Calculated properties

Within r2SCAN, CsLaZnTe3 (Cmcm) is found to have a highest phonon frequency at q = 0 for the cell used in the calculation of 183.8 cm⁻¹.

ScZrP2 (C2/m) was studied in MACE-MPA-0 (machine-learned potential), where its highest phonon frequency at q = 0 for the cell used in the calculation equals 346.6 cm⁻¹.